Compound; Symmetry; Case; Functional; net magnetic moment μ [μ_B/atom]
Bi2NiUO8; Cmmm; -; r²SCAN+U; 0.00
La4Cu2O; I4/mmm; -; DFT-r2SCAN; 0.00
CoAu₇; I4/mmm; on the lattice of CoPd7; vdW-DF2; 0.16
Ru₃Sn₄Sb₃; Im3̄m; -; DFT-r2SCAN; 0.00